Se [Pm-3m, #221]
functional: BLYP
cell volume V (1 atom): 24.64 Å³

Ca3Sc3AlSi2 [Fmmm, #69]
functional: r2SCAN meta-GGA
unit cell volume (72 atoms): 1848 Å³
volume per atom: 25.66 Å³

Ni4Sn5Ge3 [P-43m, #215]
functional: optB86b-vdW
volume of the unit cell: 224.7 Å³
number of formula units Z: 1
volume per atom: 18.72 Å³

BaSnAs [P21/m, #11]
functional: r2SCAN meta-GGA
cell volume V (Z = 2): 196.8 Å³